crystal; symmetry; method; result
Ba2Au3In6; P-62m, no. 189; r²SCAN; "imaginary part of the dielectric constant due to interband transitions at 0.5 eV 67; imaginary part of the dielectric constant due to interband transitions at 0.75 eV 65; imaginary part of the dielectric constant due to interband transitions at 1 eV 48; imaginary part of the dielectric constant due to interband transitions at 1.25 eV 26; imaginary part of the dielectric constant due to interband transitions at 1.5 eV 20; imaginary part of the dielectric constant due to interband transitions at 2 eV 17"
CaPt2Au3; P6/mmm; r²SCAN; "imaginary part of the dielectric constant due to interband transitions at 0.5 eV 15; imaginary part of the dielectric constant due to interband transitions at 0.75 eV 49; imaginary part of the dielectric constant due to interband transitions at 1 eV 39; imaginary part of the dielectric constant due to interband transitions at 1.25 eV 22; imaginary part of the dielectric constant due to interband transitions at 1.5 eV 21; imaginary part of the dielectric constant due to interband transitions at 2 eV 14"
ZrTi4N; C2/c, no. 15; r²SCAN; "imaginary part of the dielectric constant due to interband transitions at 0.5 eV 83; imaginary part of the dielectric constant due to interband transitions at 0.75 eV 55; imaginary part of the dielectric constant due to interband transitions at 1 eV 40; imaginary part of the dielectric constant due to interband transitions at 1.25 eV 33; imaginary part of the dielectric constant due to interband transitions at 1.5 eV 29; imaginary part of the dielectric constant due to interband transitions at 2 eV 24"
CaMgRh; P-62m, no. 189; r²SCAN; "imaginary part of the dielectric constant due to interband transitions at 3 eV 9.2; imaginary part of the dielectric constant due to interband transitions at 5 eV 3.2"
Y3MgN; Pmmm, no. 47; r²SCAN; "imaginary part of the dielectric constant due to interband transitions at 3 eV 6.1; imaginary part of the dielectric constant due to interband transitions at 5 eV 6.4"
TlAg3MnSe4; P-43m, no. 215; r2SCAN+rVV10; "imaginary part of the dielectric constant due to interband transitions at 0.5 eV 7.0; imaginary part of the dielectric constant due to interband transitions at 0.75 eV 5.9; imaginary part of the dielectric constant due to interband transitions at 1 eV 6.7; imaginary part of the dielectric constant due to interband transitions at 1.25 eV 5.4; imaginary part of the dielectric constant due to interband transitions at 1.5 eV 4.4; imaginary part of the dielectric constant due to interband transitions at 2 eV 3.9"
CaZrIr2Al; I-4m2, no. 119; r²SCAN; "imaginary part of the dielectric constant due to interband transitions at 3 eV 12; imaginary part of the dielectric constant due to interband transitions at 5 eV 8.9"
SrScAl4; F-43m, no. 216; r²SCAN; "imaginary part of the dielectric constant due to interband transitions at 0.5 eV 89; imaginary part of the dielectric constant due to interband transitions at 0.75 eV 47; imaginary part of the dielectric constant due to interband transitions at 1 eV 24; imaginary part of the dielectric constant due to interband transitions at 1.25 eV 22; imaginary part of the dielectric constant due to interband transitions at 1.5 eV 19; imaginary part of the dielectric constant due to interband transitions at 2 eV 31"
Pd5PtAg4; P4/mmm, no. 123; r²SCAN; "imaginary part of the dielectric constant due to interband transitions at 0.5 eV 48; imaginary part of the dielectric constant due to interband transitions at 0.75 eV 36; imaginary part of the dielectric constant due to interband transitions at 1 eV 28; imaginary part of the dielectric constant due to interband transitions at 1.25 eV 23; imaginary part of the dielectric constant due to interband transitions at 1.5 eV 20; imaginary part of the dielectric constant due to interband transitions at 2 eV 15"
Y3Ru2Sn7; Cmmm, no. 65; r²SCAN; "imaginary part of the dielectric constant due to interband transitions at 3 eV 16; imaginary part of the dielectric constant due to interband transitions at 5 eV 9.9"
Li2Pd3Al; P-3m1, no. 164; r²SCAN; "imaginary part of the dielectric constant due to interband transitions at 0.5 eV 82; imaginary part of the dielectric constant due to interband transitions at 0.75 eV 62; imaginary part of the dielectric constant due to interband transitions at 1 eV 39; imaginary part of the dielectric constant due to interband transitions at 1.25 eV 27; imaginary part of the dielectric constant due to interband transitions at 1.5 eV 21; imaginary part of the dielectric constant due to interband transitions at 2 eV 14"
SrPtBi; I41md; r2SCAN+rVV10; "imaginary part of the dielectric constant due to interband transitions at 0.5 eV 26; imaginary part of the dielectric constant due to interband transitions at 0.75 eV 29; imaginary part of the dielectric constant due to interband transitions at 1 eV 13; imaginary part of the dielectric constant due to interband transitions at 1.25 eV 11; imaginary part of the dielectric constant due to interband transitions at 1.5 eV 18; imaginary part of the dielectric constant due to interband transitions at 2 eV 12"
BaRuZn3; Imma, no. 74; r²SCAN; "imaginary part of the dielectric constant due to interband transitions at 3 eV 7.9; imaginary part of the dielectric constant due to interband transitions at 5 eV 6.0"
Zr5Bi3P; P63/mcm, no. 193; r²SCAN; "imaginary part of the dielectric constant due to interband transitions at 3 eV 12; imaginary part of the dielectric constant due to interband transitions at 5 eV 12"
LaMg7Ag5; Imm2, no. 44; r²SCAN; "imaginary part of the dielectric constant due to interband transitions at 3 eV 7.5; imaginary part of the dielectric constant due to interband transitions at 5 eV 3.4"
HfSe5; Cmcm; r2SCAN+rVV10; "imaginary part of the dielectric constant due to interband transitions at 0.5 eV 17; imaginary part of the dielectric constant due to interband transitions at 0.75 eV 20; imaginary part of the dielectric constant due to interband transitions at 1 eV 19; imaginary part of the dielectric constant due to interband transitions at 1.25 eV 23; imaginary part of the dielectric constant due to interband transitions at 1.5 eV 17; imaginary part of the dielectric constant due to interband transitions at 2 eV 18"